Computed values

We ran phonons alone in PBEsol, at 300 K on titanium tin carbide MAX phase (space group P6₃/mmc) and found that its electron λ_mfp(300 K) is 10.7 nm.

When CaPPo₂Y₂ (space group P3̄m1) is calculated with phonons alone in PBEsol, at 300 K, the electron λ_mfp(300 K) is 9.6 nm.

We ran phonons alone in PBEsol, at 300 K on Mo₂Ta (space group I4/mmm) and found that its electron λ_mfp(300 K) is 23.6 nm.

When NaTaWB6 (space group R3m) is calculated with phonons alone in PBEsol, at 300 K, the electron λ_mfp(300 K) is 26.5 nm.

We ran phonons alone in PBEsol, at 300 K on Re2Zn (space group P63/mmc) and found that its electron λ_mfp(300 K) is 8.6 nm.

We ran phonons alone in r2SCAN, at 300 K on LaRuSi (space group P4/nmm) and found that its electron λ_mfp(300 K) is 3.1 nm.

When Th3InN (space group Pm-3m) is calculated with phonons alone in PBEsol, at 300 K, the electron λ_mfp(300 K) is 4.9 nm.

When ThPaPt4 (space group I4mm) is calculated with phonons alone in PBEsol, at 300 K, the electron λ_mfp(300 K) is 31.7 nm.

When CLu₂Pb (space group P6₃/mmc) is calculated with phonons alone in r2SCAN, at 300 K, the electron λ_mfp(300 K) is 5.9 nm.

When LaNiCuGe2 (space group I-4m2) is calculated with phonons alone in PBEsol, at 300 K, the electron λ_mfp(300 K) is 8.3 nm.

When Ca₂MgPd₂ (space group Immm) is calculated with phonons alone in PBEsol, at 300 K, the electron λ_mfp(300 K) is 22.2 nm.

We ran phonons alone in PBEsol, at 300 K on NiZn (space group Pmma) and found that its electron λ_mfp(300 K) is 19.6 nm.